Q: What does r2SCAN+rVV10 give for Ge3Te2S (space group P-3m1, no. 164)?
A: The shear modulus is 47 GPa and the Young's modulus is 112 GPa.

Q: What does r2SCAN+rVV10 give for Li4B2O5 (space group C2/c, no. 15)?
A: The shear modulus is 38 GPa and the Young's modulus is 98 GPa.

Experiment gives ZrO2 (P42/nmc) a Young's modulus of 207 GPa (tetragonal, ceramic), a Poisson's ratio of 0.31 (298 K, partially stabilised with 3 mol% Y2O3) and a density of 6.05 g/cm³ (tetragonal, ceramic, Y2O3-stabilised (Y-TZP)). Experiment gives ZrO2 (ZrO2 type, 7-coordinated, P21/c) a bulk modulus of 210 GPa. Experiment gives ZrO2 (monoclinic, P21/c) a shear modulus of 96.5 GPa.
Task: estimate the DFT (r2SCAN) result for ZrO2 (zirconium oxide) (space group P42/nmc, no. 137).
Answer: shear modulus 70.5 GPa, Young's modulus 188 GPa, Poisson ratio 0.33, density 6.04 g/cm³, hydrostatic bulk modulus 182 GPa and universal anisotropy index 4.2

Q: What does r2SCAN+rVV10 give for Ti2Nb7WSe16 (space group P-6m2)?
A: The shear modulus is 55 GPa and the Young's modulus is 134 GPa.

Q: What does r2SCAN+U give for quadruple perovskite PrCu3Mn4O12 (space group Im-3)?
A: The shear modulus is 107 GPa, the Young's modulus is 276 GPa, the Poisson ratio is 0.29, the density is 6.33 g/cm³, the hydrostatic bulk modulus is 214 GPa and the universal anisotropy index is 0.02.

Q: What does DFT (r2SCAN) give for MgAg4Sb (magnesium silver antimonide) (space group C2/m, no. 12)?
A: The shear modulus is 19.3 GPa, the Young's modulus is 53.4 GPa, the Poisson ratio is 0.38, the density is 8.40 g/cm³, the hydrostatic bulk modulus is 76.6 GPa and the universal anisotropy index is 1.3.

Q: What does DFT (r2SCAN) give for intermetallic LaCu6Zn6 (space group Immm, no. 71)?
A: The shear modulus is 26.1 GPa, the Young's modulus is 72.5 GPa, the Poisson ratio is 0.39, the density is 8.05 g/cm³, the hydrostatic bulk modulus is 108 GPa and the universal anisotropy index is 3.8.

Q: What does DFT (r2SCAN) give for CaMgMo2N4 (calcium magnesium molybdenum nitride) (space group P-3m1, no. 164)?
A: The shear modulus is 180 GPa and the Young's modulus is 435 GPa.

Q: What does r2SCAN+rVV10 give for CaBi2S4 (space group R-3m)?
A: The shear modulus is 23.7 GPa, the Young's modulus is 59.0 GPa, the Poisson ratio is 0.25, the density is 5.48 g/cm³, the hydrostatic bulk modulus is 35.3 GPa and the universal anisotropy index is 1.3.

Task: estimate the DFT (r2SCAN) result for Ho6ErS8 (holmium erbium sulfide) (space group Fm-3m, no. 225).
Answer: shear modulus 57 GPa and Young's modulus 142 GPa

Task: estimate the DFT (r2SCAN) result for CdHf3N4 (cadmium hafnium nitride) (space group Pm-3m, no. 221).
Answer: shear modulus 152 GPa and Young's modulus 379 GPa

Q: What does DFT (r2SCAN) give for Lu3NbO7 (lutetium niobium oxide) (space group P-1, no. 2)?
A: The shear modulus is 86.3 GPa, the Young's modulus is 221 GPa, the Poisson ratio is 0.28, the density is 8.69 g/cm³, the hydrostatic bulk modulus is 166 GPa and the universal anisotropy index is 0.36.

Q: What does r2SCAN+rVV10 give for La6AsSe2S3 (space group C2/m, no. 12)?
A: The shear modulus is 42.6 GPa, the Young's modulus is 109 GPa, the Poisson ratio is 0.28, the density is 5.99 g/cm³, the hydrostatic bulk modulus is 80.5 GPa and the universal anisotropy index is 2.1.

Q: What does r2SCAN+rVV10 give for C11H17NO2 (space group P21)?
A: The shear modulus is 8.7 GPa, the Young's modulus is 22.1 GPa, the Poisson ratio is 0.27, the density is 1.29 g/cm³, the hydrostatic bulk modulus is 15.1 GPa and the universal anisotropy index is 1.4.

Task: estimate the r2SCAN+rVV10 result for Y2CaTe2Se2 (space group P2/m, no. 10).
Answer: shear modulus 27.4 GPa, Young's modulus 67.4 GPa, Poisson ratio 0.23, density 4.79 g/cm³, hydrostatic bulk modulus 40.8 GPa and universal anisotropy index 0.53

Q: What does DFT (r2SCAN) give for Cd2SiO5 (space group Imm2)?
A: The shear modulus is 16 GPa and the Young's modulus is 44 GPa.

Q: What does DFT (r2SCAN) give for Fe2Pt (space group P4/mmm)?
A: The shear modulus is 43 GPa and the Young's modulus is 121 GPa.

Task: estimate the DFT (r2SCAN) result for CrTi4S8 (chromium titanium sulfide) (space group C2/m, no. 12).
Answer: shear modulus 48.4 GPa, Young's modulus 115 GPa, Poisson ratio 0.18, density 3.54 g/cm³, hydrostatic bulk modulus 57.7 GPa and universal anisotropy index 0.44

Task: estimate the DFT (r2SCAN) result for ordered Hf0.25Zr0.75Mn2 (space group R3m, no. 160).
Answer: shear modulus 78.6 GPa, Young's modulus 176 GPa, Poisson ratio 0.12, density 7.53 g/cm³, hydrostatic bulk modulus 77.4 GPa and universal anisotropy index 0.02

Q: What does DFT (r2SCAN) give for intermetallic PtBe4Al (space group F-43m, no. 216)?
A: The shear modulus is 141 GPa and the Young's modulus is 330 GPa.

Task: estimate the DFT (r2SCAN) result for UMn4P2 (space group P42/mnm).
Answer: shear modulus 67.2 GPa, Young's modulus 160 GPa, Poisson ratio 0.19, density 8.19 g/cm³, hydrostatic bulk modulus 84.2 GPa and universal anisotropy index 0.19

Q: What does DFT (r2SCAN) give for HfTi5C5 (space group C2/m)?
A: The shear modulus is 163 GPa, the Young's modulus is 393 GPa, the Poisson ratio is 0.20, the density is 6.24 g/cm³, the hydrostatic bulk modulus is 220 GPa and the universal anisotropy index is 0.05.

Q: What does DFT (r2SCAN) give for AgSbAsO6 (space group C2/c, no. 15)?
A: The shear modulus is 50.3 GPa, the Young's modulus is 132 GPa, the Poisson ratio is 0.31, the density is 6.18 g/cm³, the hydrostatic bulk modulus is 98.2 GPa and the universal anisotropy index is 1.6.

Task: estimate the DFT (r2SCAN) result for Na2ReO3 (sodium rhenium oxide) (space group C2/m, no. 12).
Answer: shear modulus 55 GPa and Young's modulus 138 GPa

Task: estimate the DFT (r2SCAN) result for NaNbO3 (space group I4/m).
Answer: shear modulus 15 GPa and Young's modulus 40 GPa

Q: What does DFT (r2SCAN) give for Zr2CP (space group P63/mmc, no. 194)?
A: The shear modulus is 123 GPa, the Young's modulus is 301 GPa, the Poisson ratio is 0.22, the density is 5.91 g/cm³, the hydrostatic bulk modulus is 179 GPa and the universal anisotropy index is 0.14.

Task: estimate the r2SCAN+rVV10 result for SiS (space group Cmcm, no. 63).
Answer: shear modulus 22 GPa and Young's modulus 54 GPa

Q: What does DFT (r2SCAN) give for NaCaLuF6 (sodium calcium lutetium fluoride) (space group P3, no. 143)?
A: The shear modulus is 51 GPa and the Young's modulus is 129 GPa.

Q: What does DFT (r2SCAN) give for Zr6AuSb2 (zirconium gold antimonide) (space group P-62m, no. 189)?
A: The shear modulus is 62.5 GPa, the Young's modulus is 160 GPa, the Poisson ratio is 0.28, the density is 8.17 g/cm³, the hydrostatic bulk modulus is 121 GPa and the universal anisotropy index is 0.12.

Task: estimate the DFT (r2SCAN) result for Ni3In6Te (nickel indium telluride) (space group Fmm2, no. 42).
Answer: shear modulus 32 GPa and Young's modulus 85 GPa

Task: estimate the DFT (r2SCAN) result for SrAg6Sb2 (space group P4/mmm).
Answer: shear modulus 12.9 GPa, Young's modulus 36.1 GPa, Poisson ratio 0.40, density 7.99 g/cm³, hydrostatic bulk modulus 56.3 GPa and universal anisotropy index 2.5

Task: estimate the DFT-PBEsol result for Y5Ge4Te (space group Pmmn, no. 59).
Answer: shear modulus 51 GPa and Young's modulus 126 GPa